Within Stillinger-Weber (force field), ZnS in R3m, #160 (+3% shear strain between [11-20] and [0001]) is found to have a strain-induced change in total energy of 1.172 meV/atom and a shear stress of 0.644 GPa.
Within Stillinger-Weber (force field), zinc-blende ZnSe in F-43m (-2% uniaxial strain along [111]) is found to have a strain-induced change in total energy of 2.185 meV/atom and a uniaxial tensile stress (negative in compression) of -1.521 GPa.